First-principles data

| Formula | Space group | System | Method | r²SCAN adsorption energy of F [eV] |
|---|---|---|---|---|
| Nb(321) slab | - | slab: large | r2SCAN | -2.41 |
| Ti2AgCd(001) slab | P4mm | slab: large | r2SCAN | -0.86 |